Np2OF8 (Immm); r2SCAN+rVV10; magnitude of the Np spin magnetic moment with spin-orbit coupling 1.63 Bohr magnetons
Pt6Rh2V (C2/m); DFT-r2SCAN; magnitude of the V spin magnetic moment with spin-orbit coupling 0.70 Bohr magnetons; magnitude of the Rh spin magnetic moment with spin-orbit coupling 0.46 Bohr magnetons; magnitude of the Pt spin magnetic moment with spin-orbit coupling 0.13 Bohr magnetons; spin contribution to the total magnetic moment with SOC 0.90 μB per formula unit
Pt5Pd5Cr2 (C2/m); DFT-r2SCAN; magnitude of the Cr spin magnetic moment with spin-orbit coupling 3.09 Bohr magnetons
NpCa2K2O6 (C2/m); r2SCAN+U; magnitude of the Np spin magnetic moment with spin-orbit coupling 0.98 Bohr magnetons; spin contribution to the total magnetic moment with SOC 0.95 μB per formula unit
PtCuSbO6 (C2/c); r2SCAN+U; magnitude of the Cu spin magnetic moment with spin-orbit coupling 0.73 Bohr magnetons
Pd14MnTe (Amm2); DFT-r2SCAN; magnitude of the Mn spin magnetic moment with spin-orbit coupling 4.17 Bohr magnetons; spin contribution to the total magnetic moment with SOC 1.40 μB per formula unit
UBa3LiS6 (R-3c); r2SCAN+rVV10; magnitude of the U spin magnetic moment with spin-orbit coupling 1.07 Bohr magnetons
Np2CuLiO2Te2 (P-4m2); DFT-r2SCAN; magnitude of the Np spin magnetic moment with spin-orbit coupling 3.21 Bohr magnetons
TaCrCa2O6 (P21/m); r2SCAN+U; magnitude of the Cr spin magnetic moment with spin-orbit coupling 2.40 Bohr magnetons
Cs3RbRe2O8 (C2/m); DFT-r2SCAN; magnitude of the Re spin magnetic moment with spin-orbit coupling 0.28 Bohr magnetons
Mn3Ni4Sn (R-3m); DFT-r2SCAN; magnitude of the Mn spin magnetic moment with spin-orbit coupling 3.74 Bohr magnetons
IrLuK2O6 (Fm-3m); DFT-r2SCAN; magnitude of the Ir spin magnetic moment with spin-orbit coupling 0.55 Bohr magnetons
Sc2YTe (Cmcm); r2SCAN+rVV10; magnitude of the Sc spin magnetic moment with spin-orbit coupling 0.24 Bohr magnetons; spin contribution to the total magnetic moment with SOC 1.08 μB per formula unit
Li3Ca2PtO6 (C2/m); DFT-r2SCAN; magnitude of the Pt spin magnetic moment with spin-orbit coupling 0.18 Bohr magnetons; spin contribution to the total magnetic moment with SOC 0.51 μB per formula unit
Pt4CoY2Ge3 (P-4m2); DFT-r2SCAN; magnitude of the Co spin magnetic moment with spin-orbit coupling 2.04 Bohr magnetons; spin contribution to the total magnetic moment with SOC 2.17 μB per formula unit
CrMg2SbO6 (P21/m); r2SCAN+U; magnitude of the Cr spin magnetic moment with spin-orbit coupling 2.45 Bohr magnetons; spin contribution to the total magnetic moment with SOC 3.00 μB per formula unit